Computed values

Crystal	Symmetry	System	Method	γel [mJ/(mol K²)]
Ta2OsIr2NiZn2	P-4m2	-	PBEsol+DMFT	10.792
NbPt₂	Immm	[010] axis strained uniaxially by +2%	PBEsol+DMFT	4.101